La2Pd5Sn2 in P4/mmm was studied in r2SCAN, where its resistivity–mean free path product along the worst axis equals 18.1 ×10⁻¹⁶ Ω m². Within GAM, orthorhombic AuCuGe2La2Zn4 in Amm2 is found to have a volume of 20.6 Å^3/atom. Hole-type charge carriers in tetragonal barium hafnium selenide Ba2HfSe4 in I4/mmm was studied in r2SCAN with spin–orbit coupling (remark: The undoped crystal's own electrons and holes change the coefficient by 10 μV/K or more up to 10¹⁸ per cm³ at 600 K and up to 10¹⁹ at 900 K, and the second set's often at heavier doping and lower temperature too. Those values, of which some even have their sign reversed, hang on the gap, and on giving electrons and holes the same relaxation time. r2SCAN usually makes a gap too narrow. HSE06 gives these bands a gap of 1.12 eV), where its thermoelectric power at 300 K and a carrier density of 1e+18 cm⁻³ equals 593 μV K⁻¹, its thermoelectric power at 300 K and a carrier density of 1e+19 cm⁻³ equals 396 μV K⁻¹, its thermoelectric power at 300 K and a carrier density of 1e+20 cm⁻³ equals 212 μV K⁻¹ and its thermoelectric power at 300 K and a carrier density of 1e+21 cm⁻³ equals 81 μV K⁻¹. Within r2SCAN+rVV10, a (0001)-oriented rhombohedral lanthanum zinc nitride La3ZnN surface in R-3c (half a layer of N termination above La3Zn) is found to have a surface energy γ of 1.13 J/m2. Within PBEsol, InGa3N2As2 in P-4m2 is found to have a DOS within ~0.4 eV of EF of 0.088 states/eV per atom. Within HSE06+D3, orthorhombic Bi7Cl8O8Pb in Pmm2 is found to have a theoretical electronic band gap of 1.48 eV. Within r2SCAN+D3(BJ), monoclinic Li2S2SeSi in Cc is found to have an enthalpy of formation of -1.19 eV/atom. Within HSE06 with spin–orbit coupling, hole-type charge carriers in monoclinic B3Be2KO7 in C2/c is found to have a largest ratio of power factor to scattering time at 300 K of 13 ×10¹⁰ W/(m K² s), a largest ratio of power factor to scattering time at 600 K of 20 ×10¹⁰ W/(m K² s) and a largest ratio of power factor to scattering time at 900 K of 22 ×10¹⁰ W/(m K² s). tetragonal intermetallic Sr2MgPt3Al4 in P-4m2 was studied in r2SCAN, where its volume equals 20.5 Å^3/atom. Within PBEsol, tetragonal intermetallic Ti3RuRh2 in P4/mmm is found to have a volume of 14.3 Å^3/atom. rhombohedral F2O12Sr3Ta4 in R-3m was studied in r2SCAN, where its B/G equals 1.48, its speed of sound (longitudinal) equals 6.34 km s⁻¹, its transverse sound velocity equals 3.78 km s⁻¹, its vm equals 4.18 km s⁻¹, its Debye temperature equals 516 K and its κ_min equals 1.3 W m⁻¹ K⁻¹. Within r2SCAN, orthorhombic intermetallic Sc2ZnAl5 in Pbam is found to have a Zn–Al nearest-neighbor distance of 2.86 Å and a Sc–Al nearest-neighbor distance of 2.87 Å. orthorhombic indium orthotantalate (InTaO4) in Pnc2 was studied in r2SCAN, where its maximum longitudinal piezoelectric coefficient e33* equals 2.05 C/m2, its highest longitudinal piezoelectric charge constant d equals 11.7 pC/N, its maximum shear piezoelectric coefficient d equals 27.1 pC/N, its hydrostatic piezoelectric strain coefficient (magnitude) equals 3.7 pC/N, its maximum longitudinal g coefficient equals 57.1 mV m/N and its highest thickness coupling coefficient k_t² equals 7.7 %. tetragonal strontium manganese iron arsenide SrMnFeAs2 in I-4m2 was studied in r2SCAN, where its enthalpy of formation equals -0.75 eV/atom. Within r2SCAN, NaMnP in P4/nmm is found to have a volume of 18.7 Å^3/atom. C4H5BK2O7 in P212121 was studied in r2SCAN+rVV10, where its density of states effective mass for electrons equals 35 m₀, its effective conduction band density of states (300 K) equals 5.1e+21 per cm³, its splitting between the lowest and second-lowest conduction bands equals 0.00 eV, its mh equals 21 m₀, its density of states effective mass of holes equals 12 m₀ and its 300 K effective density of valence-band states NV equals 1e+21 per cm³. hexagonal hafnium rhenium silicide HfReSi in P-62m was studied in r2SCAN, where its unscreened plasma frequency equals 2.36 eV, its Fermi velocity vF (rms) equals 3.95 ×10⁵ m/s, its ρ·λ equals 36.5 ×10⁻¹⁶ Ω m², its minimum plasma energy ħω_p equals 1.80 eV, its highest plasma frequency ωp in any direction equals 3.19 eV and its ρ0λ along the best axis equals 20.1 ×10⁻¹⁶ Ω m². Within r2SCAN, FeIr4Al5 in P4/mmm is found to have an enthalpy of formation of -0.89 eV/atom. Within PBEsol, Mg(W) in α-tungstic oxide in P4/ncc (substituted fraction x = 1/8) (remark: doubtful: the cells may differ in a second way, such as a distortion that only some of them made, so their differences needn't come from the stated change) is found to have a substitutional energy of 7.94 eV. Nb on Hf's site in Hf3TiO8 in P-1 (site 2i at 0.22 0.79 0.77) was studied in DD-RSH-CAM (remark: further charges may be stable), where its charge-state transition level (+/-) referenced to the VBM equals 4.06 eV. Within r2SCAN, cubic intermetallic Ce6Pd13Cd4 in Im-3m is found to have a Ce 5d orbital occupancy per atom of 2.2, a normalized first moment of the occupied Ce 5d projected density of states about EF of -2.61 eV, a Ce 4f orbital occupancy per atom of 1.2, a normalized first moment of the occupied Ce 4f projected density of states about EF of -0.43 eV, a Pd 4d orbital occupancy per atom of 9.3 and a normalized first moment of the occupied Pd 4d projected density of states about EF of -3.18 eV. Within r2SCAN+rVV10, monoclinic thallium erbium thulium sulfide Tl3Er2TmS6 in C2/m is found to have a Tl 6s orbital occupancy per atom of 1.9, a DOS-weighted average of E − E_VBM over occupied Tl 6s states of -4.66 eV, a Tl 6p orbital occupancy per atom of 0.9, an Er 5d orbital occupancy per atom of 1.8, a Tm 5d orbital occupancy per atom of 1.8 and a S 3p orbital occupancy per atom of 4.7. Ce2ONTe in I-4m2 was studied in r2SCAN, where its Fermi-level density of states g(EF) in the presence of SOC equals 1.36 per eV per atom. Within r2SCAN, tetragonal cadmium zinc sulfide CdZnS2 in P-4m2 (at T = 600 K) is found to have a phonon thermal conductivity along the a axis of 5.8 W m⁻¹ K⁻¹, a κ_lat (b axis) of 5.8 W m⁻¹ K⁻¹ and a κL along c of 5.4 W m⁻¹ K⁻¹.